crystal & symmetry & method & remark & result \\
\hline
Sc5As3 & Pnma & r2SCAN+rVV10 & - & total magnetic moment 0.00 μB/formula unit \\
germanium telluride & P2₁3, #198 & r²SCAN & - & magnetic moment 0.00 μB per formula unit \\
F₇PdRu & P1̄, #2 & r2SCAN+rVV10 & - & total spin moment per formula unit 0.00 μB \\
Mn3O4 & I41/amd & HSE06 & - & net magnetic moment 0.00 μB per formula unit \\
Sr15SnW8O40 & P1 & r²SCAN & - & total spin moment 0.00 μB per formula unit \\
HfIrCoIn & Imm2 & r²SCAN & another spin order may be lower & magnetic moment 1.04 μB per formula unit \\
FePt2Pd & P4/mmm & LDA & other calculations of this phase find no net moment & magnetic moment 4.20 μB per formula unit \\
CrHfN₃Nb & C2, #5 & PBEsol & another spin order may be lower & magnetic moment 1.92 μB per formula unit \\
C₄Cl₆N₄S₂ & P1̄, #2 & r2SCAN+D4 & - & net magnetisation 0.00 μB per formula unit \\
Co3Fe9O16 & P2/m & r2SCAN+U & - & total magnetic moment 13.00 μB/formula unit \\
thiospinel CuTi2S4 & Fd-3m & r²SCAN & - & total magnetic moment 0.75 μB/formula unit \\
Hf4MnSb2 & I4/mcm & r²SCAN & - & total spin moment per formula unit 0.00 μB \\
HCrSe2 & Cmcm & PBEsol & another spin order may be lower & total spin moment per formula unit 3.0 μB \\
CoF₆Mg₂ & R3, #146 & r2SCAN+U & - & net magnetic moment 3.00 μB/formula unit \\
Ni₂SiTi₃ & Fd3̄m, #227 & PBEsol & - & total spin moment 0.00 μB per formula unit \\
Cl₂F₈Li & C2/c, #15 & r2SCAN+rVV10 & - & total spin moment 1.00 μB/formula unit \\